When PbHgS$_2$ (space group No. 164) is calculated with PBEsol, the lowest optical phonon frequency at Γ (imaginary shown as negative) is 35.74 1/cm.
When Co$_3$MgC (space group No. 221) (in the Co$_3$ZnC lattice) is calculated with MACE-MPA-0 (machine-learned potential), the lowest optical phonon frequency at Γ (imaginary shown as negative) is 133.6 1/cm.